Simulation summary

Within HSEsol, BaCaAl4Se4Te4 in C222 is found to have a computed energy band gap of 2.80 eV.
Within DFT (PBEsol), Zr4N in Pm-3m is found to have a direction-averaged ωp of 4.635 eV, a product of resistivity and electron mean free path, averaged over directions of 10.31 10⁻¹⁶ Ω m², a Poisson's ratio (Voigt–Reuss–Hill average) of 0.273, a polycrystalline P-wave velocity of 6.022 km/s, a transverse sound velocity vt of the polycrystalline aggregate of 3.368 km/s and a θD^el of 423.2 K.
KLiIrBr6 in P-31c was studied in r2SCAN+rVV10, where its principal EFG component Vzz at the K site equals -1.04 ×10²¹ V/m², its K-site field-gradient asymmetry parameter equals 0.34, its absolute value of eQV_zz/h at the potassium nucleus equals 1.52 MHz, its maximum potassium nuclear quadrupole resonance (NQR) frequency equals 0.773 MHz, its principal EFG component Vzz at the Li site equals 0.02 ×10²¹ V/m² and its principal EFG component Vzz at the Br site equals 45.3 ×10²¹ V/m².
Within DFT (r2SCAN), Au3ScO6 in P-1 (temp. 600 K) is found to have a percentage ratio of third-order to harmonic forces under classical thermal sampling of 20, a four-phonon scattering as a percentage of all scattering of heat-carrying phonons of 21 and a percent of lattice heat conduction due to interband phonon tunneling of 8.
CoPdS2 in Pmmm was studied in DFT (r2SCAN), where its volume magnetization μ0M equals 0.00 T, its abs(P(EF)) equals 0.00 % and its min(E_non-FM) − EFM equals -45 meV per magnetic atom.
Within DFT (r2SCAN), Mn2Pd8S in P4/mmm is found to have a volume magnetization μ0M of 0.64 T and a spin polarization of the density of states at the Fermi level of 2 %.
U2SbTe in R-3m was studied in r2SCAN+rVV10, where its volume equals 30.6 Å3/atom.
Within hybrid DFT (HSE06), the I-42d ZnGeAs2(110)/P-4m2 AlGaAs2(100) [zincblende (110)] interface (remark: not checked against measurements) is found to have a band offset VBM(ZnGeAs2) − VBM(AlGaAs2) of 0.35 eV and a band offset CBM(ZnGeAs2) − CBM(AlGaAs2) of -0.37 eV.